Computed values

| crystal | space group | case | theory | result |
|---|---|---|---|---|
| Mg2GeSiN4 | Pmn2_1 | Vac_Ge defect | r2SCAN with HSE06 band edges | zero-phonon line (ZPL) for hole capture at q = -2 2.39 eV; reorganisation energy λ for hole capture by a centre of charge -2 0.51 eV; mean phonon energy E_ph for capture of a hole by the -2 charge state 76 meV; lower bound to the Huang-Rhys S factor for hole capture at a centre in charge state -2 6.7; ΔE_b (classical, nonradiative hole capture, q = -2) 1.72 eV; peak emission energy E_em for hole capture at charge -2 (if radiative) 1.88 eV |
| MgCa4Si2N6 | Fddd | vanadium atom occupying a Mg lattice site | r2SCAN with HSE06 band edges | zero-phonon line (ZPL) for hole capture at q = 0 1.91 eV; reorganisation energy λ for hole capture by a centre of charge 0 0.99 eV; mean phonon energy E_ph for capture of a hole by the 0 charge state 59 meV; lower bound to the Huang-Rhys S factor for hole capture at a centre in charge state 0 16.7; ΔE_b (classical, nonradiative hole capture, q = 0) 0.21 eV; peak emission energy E_em for hole capture at charge 0 (if radiative) 0.92 eV |
| Sr2ZrO4 | Pbam | Sr vacancy | r2SCAN with HSE06 band edges | ZPL (e⁻ capture at q = -1) 3.95 eV; reorganization energy for electron capture by the q = -1 defect 1.35 eV; average vibrational quantum for electron capture by a centre of charge -1 44 meV; lower-bound Huang-Rhys factor for capture of an electron by the defect with charge -1 30.6; classical energy barrier to non-radiative electron capture by the defect in charge state -1 1.26 eV; PL peak position for radiative electron capture by the -1 charge state 2.60 eV |
| GaCuLa2Se5 | Cmc2_1 | Vac_Se defect, Wyckoff position 4a (0, 0.31, 0.34) | r2SCAN+rVV10 with HSE06 band edges | ZPL (e⁻ capture at q = +1) 0.83 eV; reorganization energy for electron capture by the q = +1 defect 0.69 eV; average vibrational quantum for electron capture by a centre of charge +1 16 meV; lower-bound Huang-Rhys factor for capture of an electron by the defect with charge +1 43.9; classical energy barrier to non-radiative electron capture by the defect in charge state +1 0.01 eV |